1. RhNi2Sn (P4/mmm): PBEsol lowest optical phonon at the zone centre (negative if imaginary) 122.9 cm⁻¹
2. Sc6CrO12 (R-3): r2SCAN energy above hull 89 meV/atom, cohesive energy 6.58 eV/atom, density 4.10 g/cm³
3. Ba3ScP3 (P21/c): r2SCAN+rVV10 bulk modulus 40 GPa
4. film of Os on BAs (110): r2SCAN interface energy 2.00 J/m²
5. wurtzite BP (P63mc): r2SCAN lowest optical phonon at the zone centre (negative if imaginary) 224.8 cm⁻¹
6. In(TeO3)Cl (P21/c), electrons: r2SCAN + SOC Seebeck coefficient at 300 K (doping 1e+18 per cm³) -557 μV/K, Seebeck coefficient at 300 K (doping 1e+19 per cm³) -362 μV/K, Seebeck coefficient at 300 K (doping 1e+20 per cm³) -190 μV/K, Seebeck coefficient at 300 K (doping 1e+21 per cm³) -84 μV/K
7. SrLaAg2Ga2 (P-3m1), [11-20] axis strained uniaxially by +2.4%: r2SCAN (remark: doubtful: the k-mesh, or the interpolation on it, may be too coarse) lattice constant a 4.698 Å, lattice constant c 7.842 Å, longest distance from Sr to its first shell of neighbours 3.921 Å, mean transverse strain -1.393 %
8. Ag2Pb2Se3 (C2/m): PBEsol lowest optical phonon at the zone centre (negative if imaginary) 10.76 cm⁻¹
9. K2Ni3Se4 (Fddd): r2SCAN energy of formation -0.75 eV per atom
10. amorphous In0.91W0.09O1.635: r2SCAN+rVV10 (remark: a learned potential made the glass) mean Born charge (In) 3.34 e, mean Born charge (O) -2.19 e, mean Born charge (W) 5.94 e
11. GeO (Pmn21), 600 K: r2SCAN+rVV10 lattice thermal conductivity 5.7 W/(m K), isotopically pure lattice thermal conductivity 5.8 W/(m K), lattice thermal conductivity in 100 nm grains 4.2 W/(m K), lattice thermal diffusivity 2.2 mm²/s, isochoric heat capacity 2.56 MJ/(m³ K), heat capacity weighted anharmonic linewidth percent of frequency 4.8
12. β-Al0.75In0.25GaO3/β-(In0.125Ga0.875)2O3 heterojunction (substrate: β-Ga2O3(−201)): a dielectric-dependent hybrid + SOC electron barrier from the first layer into the second -0.560 eV, computed first layer's gap 5.527 eV, computed second layer's gap 4.871 eV
13. Ba2LaGaS5 (P-1): r2SCAN+rVV10 field gradient Vzz (La) 4.70 ×10²¹ V/m², field gradient's asymmetry (La) 0.57, quadrupole coupling size (La) 23.4 MHz, highest NQR line (La) 4.85 MHz, field gradient Vzz (Ga) -4.23 ×10²¹ V/m², field gradient's asymmetry (Ga) 0.88
14. KZn4(BO3)3 (P2/c): B3LYP computed band gap 4.89 eV
15. BSc3N4 (Imm2): revTPSS mean electron mass 0.41 electron masses
16. VWIr6 (P4/mmm): r2SCAN reflectance (450 nm) 67 %, reflectance (550 nm) 64 %, reflectance (633 nm) 66 %, reflectance (650 nm) 66 %
17. NiTiTe2 (Pmna): r2SCAN+rVV10 states at Fermi level with spin-orbit coupling 0.23 per eV per atom
18. CaRu2Zn2B (P4/mmm): AM05 computed band gap 0.00 eV
19. Mo2B(100) surface (Fddd): r2SCAN work function 4.50 eV
20. C4H4CoN2O6V2 (C2/c): r2SCAN+rVV10 shifted to the HSE06 gap refractive index at long wavelengths 2.05, electronic permittivity 4.18, refractive index at 589 nm 2.14, birefringence at long wavelengths 0.290, birefringence at 589 nm 0.334, Abbe number 13
21. zinc-blende GaP (F-43m), Te on P's site next to a vacancy of Ga: HSE06 net spin moment (charge -1) 1 μB, net spin moment (charge -2) 0 μB
22. GaRhF6 (R-3), electrons: r2SCAN + SOC Seebeck coefficient at 900 K (doping 1e+18 per cm³) -834 μV/K, Seebeck coefficient at 900 K (doping 1e+19 per cm³) -635 μV/K, Seebeck coefficient at 900 K (doping 1e+20 per cm³) -437 μV/K, Seebeck coefficient at 900 K (doping 1e+21 per cm³) -240 μV/K
23. BaZnP2O7 (P-1), oxygen monovacancy, Wyckoff position 2i (0.07, 0.89, 0.3), at the chemical potential limit that most favours the defect: r2SCAN with HSE06 band edges formation energy with Fermi level at valence band top (charge +2) -4.53 eV, formation energy with Fermi level at valence band top (charge +1) -0.72 eV, formation energy with Fermi level at valence band top (charge 0) 1.42 eV, formation energy with Fermi level at valence band top (charge -1) 7.59 eV, formation energy with Fermi level at valence band top (charge -2) 13.91 eV
24. K3(B12H12)Br (R-3m): r2SCAN shear modulus 11.1 GPa, Young's modulus 27.6 GPa, Poisson ratio 0.25, density 1.77 g/cm³, hydrostatic bulk modulus 18.2 GPa, universal anisotropy index 0.59